formula  symmetry  theory  result
CdZn3O4  P3m1  PET-OMat-S (machine-learned potential)  volume of the unit cell 107.7 Å³; number of atoms in the cell 8
ordered AlSb0.25As0.75  No. 156  DFT (LDA)  unit cell volume 190.1 Å³; number of atoms in the cell 8
fluorite-type CuAl2  -  EAM (force field)  unit cell volume (12 atoms) 204.2 Å³
AlScLa2O6  No. 187  DFT-r2SCAN  volume of the unit cell (Z = 1) 176.3 Å³; volume per atom 17.63 Å³
IrZrSi  No. 62  DFT-r2SCAN  unit-cell volume 192.5 Å³; number of atoms in the cell 12; volume per atom 16.04 Å³
WMoSr2O8  No. 82  PET-OMAD-S (machine-learned potential)  unit cell volume 345.4 Å³; number of atoms in the cell 24; volume per atom 14.39 Å³
InGaAlN3  Cm  DFT (LDA)  unit cell volume (Z = 2) 144.4 Å³; volume per atom 12.03 Å³
BeSnPBi  Cc  DFT-PBEsol  volume of the unit cell 387.3 Å³; number of atoms in the cell 16
OsErSi  No. 62  DFT-r2SCAN  conventional cell volume (12 atoms) 209.5 Å³
HfPdZn2  P4/mmm  DFT-PBEsol  unit cell volume 63.76 Å³; number of formula units Z 1; volume per atom 15.94 Å³
LaLuAl2O6  I-42m  MACE-MPA-0+D3(BJ) (machine-learned potential)  unit cell volume (20 atoms) 207.4 Å³
Mg3Mn3Se2Te4  No. 8  DFT-PBEsol  volume of the unit cell (Z = 2) 708.9 Å³; volume per atom 29.54 Å³